Computed values

Crystal; Space group; System; Theory; Remark; Formation energy [eV]
Y2Ge2O7; P43212; neutral missing yttrium atom (VY), Y-rich; r2SCAN meta-GGA; -; 15.05
Fe2B7; Pbam; neutral B vacancy, site 4h at 0.05 0.87 0.5, B-rich; r2SCAN meta-GGA; -; 1.26
VWN2; P3m1; neutral missing tungsten atom (Va(W)) (site 3 of 3), 48-atom cell, from the pure elements; PET-OMat-S (machine-learned potential); -; -0.43
CaRh2O4; Pnma; neutral missing oxygen atom (VO), O-rich; r2SCAN meta-GGA; -; 3.29
Au3Ag7Sn; P3m1; neutral oxygen interstitial (O(i)), 33-atom cell, from the pure elements; DFT (PBEsol); doubtful: a reported test of magnetic order or of stability may not show what is said of it; -0.48
HfPd2P2; P-3m1; neutral missing palladium atom (VPd), 30-atom cell, from the pure elements; r2SCAN meta-GGA; -; 1.07
La6Cu2C; P21/c; neutral C vacancy, C-rich; r2SCAN meta-GGA; -; 0.60
Hf2CuSi4; Cmcm; neutral missing hafnium atom (VHf), site 4c at 0 0.05 0.25, Hf-rich; r2SCAN meta-GGA; -; 3.71
ordered SnS1.25Te0.75; P3m1; neutral missing tin atom (VSn) (site 1 of 4), 36-atom cell, from the pure elements; PET-OMat-S (machine-learned potential); doubtful: it includes the strain energy of another functional's geometry; 3.93
HfZrCS; P-3m1; neutral missing sulfur atom (VS), 32-atom cell, from the pure elements; r²SCAN+D3(BJ)+SOC; -; 4.83
CsAsH; C2/m; neutral missing arsenic atom (VAs), 54-atom cell, from the pure elements; WC; doubtful: it includes the strain energy of another functional's geometry; 1.68
Li7Sr8Mg3Ga8Al14N31; P1; neutral missing gallium atom (VGa), Ga-rich; r2SCAN meta-GGA; -; 1.62
CaMg8Al4; C2/m; neutral calcium on the aluminum site (CaAl), 26-atom cell, from the pure elements; DFT-LDA; doubtful: it includes the strain energy of another functional's geometry; 0.51
Cs2GeI4; I4/mmm; neutral I vacancy (next to 2 Ge), 35-atom cell, from the pure elements; DFT (PBEsol); -; 2.21
Pb2Ti3O8; C2/m; neutral missing oxygen atom (VO), O-rich; r²SCAN+rVV10; -; 4.95
Fe2Co2PtNi3; Pmm2; neutral nickel on the cobalt site (NiCo) (next to 2 Co, 4 Fe, 4 Ni and 2 Pt), 32-atom cell, from the pure elements; PET-OMat-S (machine-learned potential); -; -0.10
filled β-Mn-type Mo3Pd2N; -; neutral missing nitrogen atom (VN), N-rich; r2SCAN meta-GGA; -; 2.81
Mg5AgIn4; P4/mmm; neutral Mg-on-Ag antisite, 40-atom cell, from the pure elements; PET-OMAD-S (machine-learned potential); -; 0.68
In2Al2NAs3; Amm2; neutral missing indium atom (VIn) (next to 2 As and 2 N), 32-atom cell, from the pure elements; DFT-LDA; doubtful: it includes the strain energy of another functional's geometry; 2.05
covellite CuS; P63/mmc; neutral Cu vacancy (4-fold site), 36-atom cell, S-rich; TM; doubtful: it includes the strain energy of another functional's geometry; 0.25
NbIr2Rh; P4/mmm; neutral iridium on the niobium site (IrNb), 32-atom cell, from the pure elements; HSE06 hybrid DFT; doubtful: it includes the strain energy of another functional's geometry; 4.34
FeGe3; P-1; neutral missing germanium atom (VGe) (site 3 of 3), 32-atom cell, Fe-rich; DFT-LDA; doubtful: it includes the strain energy of another functional's geometry; 1.53
HfZrCTe; P63mc; neutral hydrogen interstitial (H(i)), 32-atom cell, from the pure elements; MS-PBEl; doubtful: it includes the strain energy of another functional's geometry; 0.92
HNiOF; R3m; neutral missing nickel atom (VNi), 28-atom cell, from the pure elements; r2SCAN meta-GGA; -; 4.27